Computed values

r²SCAN+D3 gives I2 Nb1 S2 (C2/m) a volume of the conventional unit cell of 579.6 Å³ and a number of formula units Z of 4.

PBEsol predicts that Fe1 Ir1 Ni1 V1 (P-1) (remark: doubtful) has a volume of the conventional unit cell (4 atoms) of 47.72 Å³ and a volume per atom of 11.93 Å³.

optB88-vdW predicts that As3 In4 P1 (Cm) has a volume of the conventional unit cell of 932.9 Å³, a number of formula units Z of 4 and a volume per atom of 29.15 Å³.

r²SCAN predicts that TaMn2Fe6 (Imm2) has a volume of the conventional unit cell (Z = 4) of 466.6 Å³.

r²SCAN gives B1 In1 S2 (R-3m) a volume of the conventional unit cell (hexagonal axes) of 1503 Å³ and a number of formula units Z of 18.

rev-vdW-DF2 predicts that Ge1 Si5 Sn2 (Cmm2) has a volume of the conventional unit cell (16 atoms) of 383.7 Å³.

PET-OMat-S (machine-learned potential) gives Li1 P1 Sr1 (P4/nmm) a volume of the conventional unit cell (6 atoms) of 131.0 Å³.

r²SCAN predicts that La3 N2 O4 Ta1 (Pc) has a volume of the conventional unit cell of 306.8 Å³ and a number of atoms in the cell of 20.

r²SCAN+rVV10 gives Al1 O6 Rb1 Ti2 (Immm) a volume of the conventional unit cell of 531.2 Å³ and a number of atoms in the cell of 40.

PET-MAD-S 1.6 (machine-learned potential) gives Ge5 P8 Si1 (Pm) a volume of the conventional unit cell of 320.7 Å³ and a number of formula units Z of 1.

r²SCAN gives Ce2CoSe4 (Pc) a volume of the conventional unit cell of 369.6 Å³ and a number of formula units Z of 2.

r²SCAN+rVV10 predicts that Ti2V3P5 (P63/mmc) has a volume of the conventional unit cell of 295.2 Å³, a number of atoms in the cell of 20 and a volume per atom of 14.76 Å³.

r²SCAN+rVV10 predicts that CdAs2 (Pna21) has a volume of the conventional unit cell of 324.2 Å³, a number of atoms in the cell of 12 and a volume per atom of 27.02 Å³.

HISS gives As2 Ga4 N1 P1 (Amm2) a volume of the conventional unit cell of 298.3 Å³ and a number of atoms in the cell of 16.

r²SCAN+rVV10 gives Ge1 Se4 Sn2 Sr1 (Pm) a volume of the conventional unit cell of 209.7 Å³, a number of atoms in the cell of 8 and a volume per atom of 26.21 Å³.

PBEsol gives InAl3As4 (Amm2) a volume of the conventional unit cell (16 atoms) of 386.2 Å³.

PBEsol gives Hg3SSe2 (P3m1) a volume of the conventional unit cell (6 atoms) of 166.4 Å³.

r²SCAN predicts that TiCoGe (P63/mmc) has a volume of the conventional unit cell (Z = 2) of 79.18 Å³.

r²SCAN+D3(BJ) predicts that Bi1 Se6 Y3 (Pm) has a volume of the conventional unit cell of 285.1 Å³ and a number of formula units Z of 1.

PET-OMAD-S (machine-learned potential) predicts that Bi2 K1 Rb1 S4 (C2) has a volume of the conventional unit cell of 485.7 Å³, a number of formula units Z of 2 and a volume per atom of 30.35 Å³.

PBEsol predicts that Li4 Nb1 O4 (I4/m) has a volume of the conventional unit cell (Z = 2) of 189.6 Å³.

PET-MAD-S 1.6 (machine-learned potential) gives Mo1 O12 W3 (P4/mmm) a volume of the conventional unit cell (16 atoms) of 218.5 Å³.

r²SCAN predicts that Ni4N (Pm-3m) has a volume of the conventional unit cell (Z = 1) of 50.60 Å³.

MACE-MPA-0+D3(BJ) (machine-learned potential) gives Cd1 O4 Sn1 Zn1 (Pmc2_1) (remark: doubtful: it relaxed to a cell whose proportions differ from the given one's by over 8%) a volume of the conventional unit cell of 169.3 Å³, a number of formula units Z of 2 and a volume per atom of 12.09 Å³.

rVV10 predicts that Hf1 S6 Ti1 Zr1 (Cm) has a volume of the conventional unit cell of 393.3 Å³, a number of atoms in the cell of 18 and a volume per atom of 21.85 Å³.

PBEsol predicts that B20 MnSi has a volume of the conventional unit cell of 90.13 Å³, a number of formula units Z of 4 and a volume per atom of 11.27 Å³.

PBE gives As1 In2 P1 (P3m1) a volume of the conventional unit cell of 111.9 Å³ and a number of formula units Z of 1.

PET-OMAD-S (machine-learned potential) predicts that Ag1 Cu3 Ge2 S6 (P1) has a volume of the conventional unit cell of 224.7 Å³, a number of formula units Z of 1 and a volume per atom of 18.73 Å³.

r²SCAN predicts that Cu3 Pt2 Ti4 (P-3m1) has a volume of the conventional unit cell (9 atoms) of 134.6 Å³.

r²SCAN gives Mg3 Ni1 O4 (Pm-3m) a volume of the conventional unit cell of 73.44 Å³, a number of formula units Z of 1 and a volume per atom of 9.180 Å³.

r²SCAN gives Fe1 Mg1 Y4 (F-43m) a volume of the conventional unit cell of 2656 Å³ and a number of atoms in the cell of 96.

SevenNet-0 (machine-learned potential) predicts that Fe6GaAl (P4/mmm) has a volume of the conventional unit cell (8 atoms) of 97.37 Å³ and a volume per atom of 12.17 Å³.